Computed values

Q: What does DFT (r2SCAN) give for LiTa5Ru6 (space group Immm)?
A: The shear modulus G is 101 GPa and the Young's modulus E is 267 GPa.

Q: What does DFT (r2SCAN) give for monoclinic Cd₂Si₂P₃As (space group C2)?
A: The ΔEf is -0.3 eV/atom.

Q: What does hybrid DFT (HSE06) give for CsH5P2O6 (space group C2/c)?
A: The calculated smallest direct band-gap energy Eg,dir is 8.21 eV and the calculated band gap in the presence of spin-orbit coupling is 8.21 eV.

Task: estimate the r²SCAN + SOC result for electrons in orthorhombic K₂AgBi (space group Cmcm) (remark: The undoped crystal's own electrons and holes change the coefficient by 10 μV/K or more up to 10¹⁸ per cm³ at 900 K, and the second set's often at heavier doping and lower temperature too. Those values hang on the gap, and on giving electrons and holes the same relaxation time. r2SCAN usually makes a gap too narrow. HSE06 gives these bands a gap of 1.12 eV).
Answer: thermopower at 900 K for a doping level of 1e+18 cm⁻³ -532 μV/K, thermopower at 900 K for a doping level of 1e+19 cm⁻³ -357 μV/K, thermopower at 900 K for a doping level of 1e+20 cm⁻³ -202 μV/K and thermopower at 900 K for a doping level of 1e+21 cm⁻³ -119 μV/K

Q: What does PET-OMat-S (machine-learned potential) give for rhombohedral MgCN₂ (space group R3̄m)?
A: The structural energy difference relative to the P63/mmc form is 0.44 meV per atom.

Task: estimate the r²SCAN+rVV10 with HSE06 band edges result for N on Se's site in La10Se19 (space group P42/n) (site 8g at 0.07 0.61 0.75) (remark: further charges may be stable).
Answer: (+1/−1) charge transition level above the VBM 0.06 eV and (+1/−1) charge transition level below the CBM 0.99 eV

Q: What does HSE06 + SOC give for electrons in Ba4ZrTi3O12 (space group R-3m)?
A: The thermopower at 300 K for a doping level of 1e+18 cm⁻³ is -453 μV/K, the thermopower at 300 K for a doping level of 1e+19 cm⁻³ is -260 μV/K, the thermopower at 300 K for a doping level of 1e+20 cm⁻³ is -100 μV/K and the thermopower at 300 K for a doping level of 1e+21 cm⁻³ is -41 μV/K.

Q: What does hybrid DFT (HSE06) give for monoclinic Ge(SO₄)₂ (space group C2/m)?
A: The calculated smallest direct band-gap energy Eg,dir is 5.84 eV and the calculated band gap in the presence of spin-orbit coupling is 5.74 eV.

Q: What does r²SCAN and r²SCAN+rVV10 give for monoclinic GaSe (space group C2/m)?
A: The high-frequency relative permittivity is 6.93, the phonon contribution to the static permittivity is 2.49, the optical refractive index is 2.63, the n_max − n_min is 0.344, the electronic zero-frequency reflectivity R(0) is 0.202 and the electronic contribution to the polarizability is 7.82 Å³ per formula unit.
When GaSe (phase not stated) is measured, the electronic permittivity is 6.55, the refractive index is 2.6 (mid-infrared) and the size of the birefringence is 0.35 (at 1000 nm, approximate value).

Task: estimate the DFT (r2SCAN) result for orthorhombic Nb₄Rh₅Ga (space group Pmmm).
Answer: Bader partial charge averaged over Nb sites 1.09 e, Bader partial charge averaged over Rh sites -0.94 e and Bader partial charge averaged over Ga sites 0.34 e

Q: What does PET-OMAD-S (machine-learned potential) give for rhombohedral CaAg₄Sb₂ (space group R3̄m)?
A: The frequency of the lowest Γ-point optical mode (negative values denote imaginary frequencies) is 50.34 1/cm.

Task: estimate the BEEF-vdW result for cubic RuPdGa₂ (110) (space group Fm3̄m) (8.5 Å film) (remark: doubtful: it includes the strain energy of another functional's geometry).
Answer: E_surf 1.1 J/m²